Calculated properties

L12 Pd3Sn (Pm-3m, #221), element: Pd by r2SCAN, harmonic, at constant volume => lattice specific heat at 298 K in the harmonic approximation (r2SCAN) 96.4 J/(mol K)
LiIn5Se4S4 (F-43m, #216) by r2SCAN+rVV10, harmonic, at constant volume => lattice specific heat at 298 K in the harmonic approximation (r2SCAN) 325 J/(mol K)
Zr2Sb (I4/mmm, #139) by r2SCAN, harmonic, at constant volume => lattice specific heat at 298 K in the harmonic approximation (r2SCAN) 71.4 J/(mol K)
CaNi5 (P6/mmm) by r2SCAN, harmonic, at constant volume => lattice specific heat at 298 K in the harmonic approximation (r2SCAN) 139.2 J/(mol K)
Y3Sc2Ge3 (P63/mcm, #193) by r2SCAN, harmonic, at constant volume => lattice specific heat at 298 K in the harmonic approximation (r2SCAN) 190.4 J/(mol K)
WMo2C2O2 (R-3m, #166) by r2SCAN+rVV10, harmonic, at constant volume => lattice specific heat at 298 K in the harmonic approximation (r2SCAN) 119.7 J/(mol K)
Mn4B4H (Pmm2, #25) by r2SCAN, harmonic, at constant volume => lattice specific heat at 298 K in the harmonic approximation (r2SCAN) 145.8 J/(mol K)
Sc3Ti2N4 (C2/m, #12) by r2SCAN, harmonic, at constant volume => lattice specific heat at 298 K in the harmonic approximation (r2SCAN) 169.2 J/(mol K)
La2Pd4Zn5 (Fmmm) by r2SCAN, harmonic, at constant volume => lattice specific heat at 298 K in the harmonic approximation (r2SCAN) 265 J/(mol K)
ThB2O5 (C2/c, #15) by r2SCAN, harmonic, at constant volume => lattice specific heat at 298 K in the harmonic approximation (r2SCAN) 124.8 J/(mol K)
MgZn3Se4 (I-42m), element: Mg by r2SCAN+rVV10, harmonic, at constant volume => lattice specific heat at 298 K in the harmonic approximation (r2SCAN) 187.2 J/(mol K)
Ca5Ni2Sb (I4/mcm, #140) by r2SCAN, harmonic, at constant volume => lattice specific heat at 298 K in the harmonic approximation (r2SCAN) 192.0 J/(mol K)
Ca2SnO4 (dicalcium stannate) (Pbam, #55) by r2SCAN, harmonic, at constant volume => lattice specific heat at 298 K in the harmonic approximation (r2SCAN) 138.6 J/(mol K)
PbTi(BO3)2 (R-3, #148) by r2SCAN+rVV10, harmonic, at constant volume => lattice specific heat at 298 K in the harmonic approximation (r2SCAN) 162 J/(mol K)
Cs15AgPd8I16Cl32 (Cm, #8) by r2SCAN, harmonic, at constant volume => lattice specific heat at 298 K in the harmonic approximation (r2SCAN) 1728 J/(mol K)
AgInGa2As2S2 (Pmc21, #26) by r2SCAN, harmonic, at constant volume => lattice specific heat at 298 K in the harmonic approximation (r2SCAN) 184.8 J/(mol K)
Hf4CdC3 (P63/mmc, #194) by r2SCAN, harmonic, at constant volume => lattice specific heat at 298 K in the harmonic approximation (r2SCAN) 160.8 J/(mol K)
Zr5H8 (I4/m), element: H by r2SCAN, harmonic, at constant volume => lattice specific heat at 298 K in the harmonic approximation (r2SCAN) 142 J/(mol K)
LiN2 (R-3m, #166) by r2SCAN, harmonic, at constant volume => lattice specific heat at 298 K in the harmonic approximation (r2SCAN) 54.9 J/(mol K)
Y2TiO5 (Pnma, #62) by r2SCAN, harmonic, at constant volume => lattice specific heat at 298 K in the harmonic approximation (r2SCAN) 154.4 J/(mol K)
GeSe (germanium(II) selenide) (Cmcm, #63) by r2SCAN+D4, harmonic, at constant volume => lattice specific heat at 298 K in the harmonic approximation (r2SCAN) 46.6 J/(mol K); vs experiment: GeSe (Pnma): heat capacity 49.9 J/(mol K) (298 K)
GaGeO3 (P-31m) by r2SCAN, harmonic, at constant volume => lattice specific heat at 298 K in the harmonic approximation (r2SCAN) 91.0 J/(mol K)
BaHf(BO3)2 (R-3c, #167) by r2SCAN, harmonic, at constant volume => lattice specific heat at 298 K in the harmonic approximation (r2SCAN) 163 J/(mol K)
Ti3Ir2ZnO (Fd-3m, #227), element: Zn by r2SCAN, harmonic, at constant volume => lattice specific heat at 298 K in the harmonic approximation (r2SCAN) 157.5 J/(mol K)